Computed values

Calculations on Y2MgAs2 (P4/mbm) with GGA-PBE yield a cell volume (10 atoms) of 226.9 Å³.
Calculations on BaCuP7 (P2_1) with r²SCAN yield a cell volume of 455.6 Å³, a number of atoms in the cell of 18 and a volume per atom of 25.31 Å³.
With PBE+SOC, we obtain for Cs2AgYBr6 (Fm-3m) a cell volume of 1476 Å³ and a number of atoms in the cell of 40.
Calculations on Al5PSb2As2 (Cm) with GGA-PBEsol yield a cell volume of 494.7 Å³ and a number of atoms in the cell of 20.